DFT results

With r²SCAN, we obtain for WFe4Al3 [Im-3m] (remark: the magnetic order is undecided) a magnetic moment of 0.10 Bohr magnetons per atom.